Calculated properties

crystal, space group, functional, states at Fermi level with spin-orbit coupling [per eV per atom]
NiSnBi, R-3m, r2SCAN+rVV10, 0.34
Sn6Pd4Y, "I-42m, tetragonal", r²SCAN, 0.49